{"compound": "Mg10AuBi4", "space_group": "I4/m", "method": "r²SCAN+rVV10", "elastic constant C11 [GPa]": 46.5, "elastic constant C12 [GPa]": 38.1, "elastic constant C13 [GPa]": 36.4, "elastic constant C33 [GPa]": 48.1, "elastic constant C44 [GPa]": 8.7, "elastic constant C66 [GPa]": 10.3}
{"compound": "amorphous Ge8S83Se9", "method": "r²SCAN+rVV10", "remark": "a learned potential made the glass", "⟨Z*⟩ of Ge [e]": 2.36, "⟨Z*⟩ of S [e]": -0.25, "⟨Z*⟩ of Se [e]": 0.16}
{"compound": "CdI2", "system": "sheet", "method": "rev-vdW-DF2", "electron affinity (EA) [eV]": 4.12}
{"compound": "SrVAlS4", "space_group": "No. 125", "method": "PET-OMat-S (machine-learned potential)", "volume per atom [Å³ per atom]": 24.5}
{"compound": "ordered W0.875Mo0.125", "space_group": "No. 229", "method": "DFT-r2SCAN", "mean on-site interatomic force constant (IFC) for W [N/m]": 293, "mean on-site interatomic force constant (IFC) for Mo [N/m]": 277}
{"compound": "MgRuGa", "space_group": "I4mm", "method": "DFT-r2SCAN", "bare Drude plasma energy [eV]": 4.21, "minimum unscreened plasma energy over polarizations [eV]": 3.92, "lowest plasmon energy [eV]": 17.55, "solar absorptance of an opaque sample [%]": 50, "luminous transmittance T_lum for a 10 nm thin film [%]": 28, "hyperbolic bandwidth [eV]": 0.00}
{"compound": "Mg2ZnS2Se", "space_group": "No. 36", "method": "r²SCAN+D4", "orientationally averaged effective hole mass (harmonic average) [m_e]": 0.664}
{"compound": "Rb2AmP4O12", "space_group": "No. 82", "method": "DFT-HSE06", "calculated minimum direct energy gap [eV]": 2.05}
{"compound": "MnCo2ZnN", "space_group": "No. 123", "method": "DFT-r2SCAN", "reflectance dip wavelength [nm]": 450, "reflectivity at the dip wavelength [%]": 39}
{"compound": "CuBr-IV", "method": "r²SCAN+rVV10", "DOS effective mass md* of the conduction band [m_e]": 0.27, "Nc at 300 K [per cm³]": 3.4e+18, "energy separation to the next conduction band [eV]": 2.87, "hole effective mass [m_e]": 1.5, "mdh* [m_e]": 3.0, "effective valence band density of states (300 K) [per cm³]": 1.3e+20, "expt.": "CuBr (F-43m): hole mass 1.4 m_e (weighted average)"}
{"compound": "PdCoO2 delafossite", "method": "DFT-HSE06", "lowest q = 0 optical phonon frequency ν_opt (minus sign if imaginary) [cm^-1]": 172.4}
{"compound": "scheelite SrWO4", "space_group": "No. 88", "method": "DFT-r2SCAN", "rms displacement of Sr along c at 298 K [Å]": 0.082, "root mean square atomic displacement (Sr, ⊥ c, 298 K) [Å]": 0.087, "rms displacement of W along c at 298 K [Å]": 0.088, "root mean square atomic displacement (W, ⊥ c, 298 K) [Å]": 0.074, "rms displacement of O along c at 298 K [Å]": 0.104, "root mean square atomic displacement (O, ⊥ c, 298 K) [Å]": 0.102}
{"compound": "La4SI5", "space_group": "No. 12", "method": "r²SCAN+rVV10", "abs. cross section per particle volume (small sphere in water, 400–700 nm) [μm²/μm³]": 22, "abs. cross section per particle volume (small sphere in water, 700–1350 nm) [μm²/μm³]": 12}
{"compound": "Sc2NiGa8", "space_group": "No. 123", "method": "DFT-r2SCAN", "elastic constant C11 [GPa]": 177, "elastic constant C12 [GPa]": 39.5, "elastic constant C13 [GPa]": 58.8, "elastic constant C33 [GPa]": 170, "elastic constant C44 [GPa]": 39.9, "elastic constant C66 [GPa]": 39.4}
{"compound": "BaSrMgSbP", "space_group": "No. 36", "method": "DFT-r2SCAN", "refractive index na (E ∥ a)": 2.833, "refractive index for light polarized along the b axis": 2.806, "nc": 2.853}
{"compound": "MgZrBi2", "space_group": "No. 123", "method": "r²SCAN+rVV10", "DOS at EF with SOC [per eV per atom]": 0.40}